Simulation summary

Q: What does r²SCAN+rVV10 give for monoclinic HfTi<sub>2</sub>Te<sub>4</sub> (C2/m, No. 12) (remark: metallic, and in good metals electrons carry most of the heat)?
A: The Pugh's ratio B/G is 1.42, the longitudinal elastic wave velocity (v<sub>l</sub>) is 3.85 km/s, the transverse elastic wave velocity v<sub>t</sub> is 2.32 km/s, the mean sound velocity v<sub>m</sub> is 2.57 km/s, the θ<sub>D</sub> is 260 K and the κ<sub>L</sub>,min is 0.55 W/mK.

Task: estimate the r²SCAN+rVV10 result for triclinic C<sub>6</sub>H<sub>15</sub>Cl<sub>2</sub>N (P-1, No. 2).
Answer: energy separation between the two highest valence bands 0.01 eV